Simulation summary

Crystal; Space group; Functional; Calculated bandgap [eV]
SbAlF₆; R-3, No. 148; LAK; 5.17